First-principles data

With r2SCAN with HSE06 band edges, we obtain for wolframite-type gallium orthotantalate a p-type pinning level above the valence band edge of 2.19 eV and an n-type doping limit (E_CBM − EF) of 0.59 eV. Calculations on MgMoO4·H2O (P-1, no. 2) with r2SCAN with HSE06 band edges (remark: only lower bounds) yield a p-type pinning level above the valence band edge of 1.94 eV. Calculations on loellingite iron diarsenide with r2SCAN with HSE06 band edges yield a p-type pinning level above the valence band edge of -0.04 eV and an n-type doping limit (E_CBM − EF) of -0.63 eV. With r2SCAN+rVV10 with HSE06 band edges, we obtain for O7 Se1 Te2 (Pmn21, no. 31) a p-type pinning level above the valence band edge of 0.91 eV. With r2SCAN with HSE06 band edges, we obtain for wurtsalt ZnZrN2 (P3m1, no. 156) a p-type pinning level above the valence band edge of 1.18 eV and an n-type doping limit (E_CBM − EF) of 0.92 eV. Calculations on orthorhombic silver aluminium oxide with r2SCAN with HSE06 band edges (remark: only lower bounds) yield a p-type pinning level above the valence band edge of -0.23 eV and an n-type doping limit (E_CBM − EF) of 0.15 eV. Calculations on Ge1 Mg1 Te2 (R-3m, no. 166) with r2SCAN+rVV10 with HSE06 band edges yield a p-type pinning level above the valence band edge of -0.08 eV and an n-type doping limit (E_CBM − EF) of 0.73 eV. With r2SCAN with HSE06 band edges, we obtain for bismuth orthotantalate (Pnna, no. 52) a p-type pinning level above the valence band edge of 1.31 eV and an n-type doping limit (E_CBM − EF) of 0.99 eV. Calculations on AgCuS (Pnma) with r2SCAN with HSE06 band edges (remark: only lower bounds) yield a p-type pinning level above the valence band edge of -0.22 eV and an n-type doping limit (E_CBM − EF) of 0.54 eV. Calculations on Bi1 Rh1 S1 (P213, no. 198) with r2SCAN with HSE06 band edges yield a p-type pinning level above the valence band edge of -0.64 eV and an n-type doping limit (E_CBM − EF) of -0.49 eV. Calculations on cubic barium difluoride with r2SCAN with HSE06 band edges (remark: only lower bounds) yield a p-type pinning level above the valence band edge of 0.18 eV and an n-type doping limit (E_CBM − EF) of 0.33 eV. With r2SCAN with HSE06 band edges, we obtain for yttrium oxytelluride (I4/mmm, no. 139) a p-type pinning level above the valence band edge of -0.06 eV and an n-type doping limit (E_CBM − EF) of -1.60 eV.